DFT results

r²SCAN gives Ti2AlN [P63/mmc] (+1% uniaxial strain along [1-100]) a lowest ω_opt(Γ) (< 0 if imaginary) of 108.3 1/cm. GGA-PBEsol gives Ta2Nb2CN [P3m1, no. 156] (biaxially strained by +2% in the (0001) plane) a lowest ω_opt(Γ) (< 0 if imaginary) of 70.91 1/cm. GGA-PBEsol predicts that Cs3TaS2Se2 [Fmm2, no. 42] (biaxially strained by -1% in the (001) plane) has a lowest ω_opt(Γ) (< 0 if imaginary) of 33.60 1/cm. CHGNet 0.3.0 (machine-learned potential) predicts that BaMnWO6 [P312] (+2% uniaxial strain along [11-20]) has a lowest ω_opt(Γ) (< 0 if imaginary) of 67.53 1/cm.